DFT results

CuRuO4 (Pnc2) / r2SCAN+DMFT at 600 K, paramagnetic / m*/m_band (DMFT): 1.37 / Sommerfeld parameter γ per f.u. in dynamical mean-field theory (DMFT): 9.0 mJ/(mol K²) / maximum instantaneous local moment along a single axis (DMFT): 1.77 μB / largest long-time local moment (z component, paramagnetic DMFT): 0.40 μB / band gap of the paramagnetic state from DMFT: 0.0 eV